First-principles data

When Ga<sub>4</sub>Sb<sub>2</sub>SnTe in I-42m is calculated with r²SCAN, the hole mass (harmonic mean over directions) is 0.073 m_e.

When LiLuF4 in I41/a is calculated with r2SCAN+D3, the elastic constant C33 is 187 GPa, the elastic constant C44 is 43.2 GPa and the elastic constant C66 is 21.5 GPa.

We ran r²SCAN on As<sub>2</sub>Rh<sub>3</sub>Sb<sub>2</sub> in P2<sub>1</sub>/c and found that its reflectance (450 nm) is 47 %, its reflectance (550 nm) is 49 %, its reflectance (633 nm) is 52 % and its reflectance (650 nm) is 52 %.

When AsCu<sub>2</sub>P<sub>3</sub>Si<sub>2</sub> in C2 is calculated with r²SCAN, the highest phonon frequency is 463 cm-1, the mean phonon frequency is 254 cm-1, the Debye temperature of the mean phonon frequency is 487 K, the widest phonon gap is 51 cm-1, the zero point energy is 47.2 meV/atom and the isochoric specific heat at 298 K is 0.491 J/(g K).

When Co<sub>2</sub>Ir<sub>2</sub>Rh in P-3m1 is calculated with r²SCAN, the unscreened plasma energy of free electrons is 6.65 eV, the least unscreened plasma energy over polarisations is 4.96 eV, the plasmonic quality −ε1/ε2 at 633 nm is 0.76, the sunlight absorbed by an opaque piece is 23 %, the daylight through a 10 nm film is 12 % and the width of hyperbolic range is 0.00 eV.

When B<sub>4</sub>VY in Pbam is calculated with r²SCAN, the nearest neighbours (B–B) is 1.76 Å, the nearest neighbours (V–B) is 2.28 Å and the nearest neighbours (Y–B) is 2.63 Å.

When HfOs in Pm-3m is calculated with r²SCAN, the theoretical band gap with spin-orbit coupling is 0.00 eV.

We ran r²SCAN on CoInLa<sub>3</sub> in R-3c and found that its electrons per atom (filled shells, In 5s) is 1.3, its band centre from the Fermi level (filled shells, In 5s) is -4.87 eV, its electrons per atom (filled shells, In 5p) is 2.3 and its band centre from the Fermi level (filled shells, In 5p) is -0.83 eV.

When C<sub>3</sub>Mo<sub>2</sub>ScZr in Cm is calculated with r²SCAN, the resistivity times mean free path along worst axis is 20.4 ×10⁻¹⁶ Ω m².

We ran r²SCAN on Ba<sub>4</sub>O<sub>10</sub>Sc<sub>3</sub>(001) surface in I4/mmm (top layer O, then Ba) and found that its surface energy is 0.50 J/m².

When Ag<sub>4</sub>BiF<sub>10</sub> in I4/m is calculated with HSE, the theoretical gap of one spin is 5.30 eV.

We ran r2SCAN with HSE06 band edges on interstitial Ge in cubic antiperovskite Ca3GeO in Pm-3m (remark: further charges may be stable) and found that its unpaired electrons (charge -1) is 1 and its unpaired electrons (charge -2) is 0.00.

When MnIr2Al4 in R-3m is calculated with r²SCAN, the magnetic moment is 0.48 μB per atom.

We ran r²SCAN on MgNb<sub>2</sub>Rh<sub>2</sub> in P4/mbm and found that its mean Bader basin volume (Mg) is 6.8 Å³, its mean Bader basin volume (Nb) is 16.2 Å³ and its mean Bader basin volume (Rh) is 22.6 Å³.

When BeRuSi in Fdd2 (temperature: 300, mass of: Be, mass: 24.3) is calculated with Boltzmann equation in r2SCAN, with Be's mass set to 24.3, the mean lattice thermal conductivity at 300 K by the Boltzmann equation in r2SCAN, with one element's mass changed is 19.22 W/(m K), the lattice thermal conductivity in its best direction at 300 K by the Boltzmann equation in r2SCAN, with one element's mass changed is 21.57 W/(m K), the lattice thermal conductivity in its worst direction at 300 K by the Boltzmann equation in r2SCAN, with one element's mass changed is 16.98 W/(m K), the ratio of the best direction's lattice thermal conductivity to the worst's at 300 K by the Boltzmann equation in r2SCAN, with one element's mass changed is 1.27, the mean lattice thermal conductivity with one isotope of each element at 300 K by the Boltzmann equation in r2SCAN, with one element's mass changed is 20.21 W/(m K) and the mean width of the phonons, as a share of their frequency, at 300 K by the Boltzmann equation in r2SCAN, with one element's mass changed is 0.58 %.

We ran r²SCAN on BeN<sub>2</sub>Sn in Pna2<sub>1</sub> and found that its largest Pockels coefficient is 1.99 pm/V, its largest n3r is 31.0 pm/V and its largest n3r over the permittivity along the field is 2.50 pm/V.

When a Mg–vacancy defect pair (Mg<sub>In</sub>–Va<sub>In</sub>) in cubic diindium trioxide is calculated with HSE (remark: Mg_In–v_In(-4) may not be converged), the transition level above valence band (-3/-4) is 2.58 eV and the transition level below conduction band (-3/-4) is 0.03 eV.

When MoNbTe<sub>4</sub> in C2/m is calculated with r2SCAN+rVV10, the theoretical band gap is 0.00 eV.

We ran PET-OMAD-S (machine-learned potential) on a neutral Li interstitial defect (Li<sub>i</sub>) in As<sub>6</sub>BGa<sub>5</sub> in Cm (relative to the pure elements, supercell of 72 atoms) and found that its formation energy is -0.45 eV.

We ran r²SCAN on Be<sub>12</sub>Nb in I4/mmm and found that its permittivity at 633 nm (ε1) is -0.22 and its permittivity at 633 nm (ε2) is 20.

We ran r²SCAN on BH<sub>5</sub>P<sub>2</sub> in P1 and found that its r2SCAN gap without the coupling is 3.30 eV.

When HoIBr2 in C2/m is calculated with r2SCAN+rVV10, the volume is 36.8 Å³ per atom.

We ran r2SCAN+U+rVV10 on Na<sub>2</sub>Mn<sub>2</sub>(C<sub>2</sub>O<sub>4</sub>)<sub>3</sub>·2H<sub>2</sub>O in P2<sub>1</sub>/c and found that its mean field temperature is 14 K, its Curie Weiss temperature is -14 K, its magnon bandwidth is 1.2 meV, its fastest magnon speed is 0.57 km/s and its slowest magnon speed is 0.09 km/s.

We ran r2SCAN+U and HSE06 on Mg<sub>4</sub>Mo<sub>2</sub>O<sub>9</sub> in C2/c and found that its highest polar longitudinal frequency is 843 cm-1.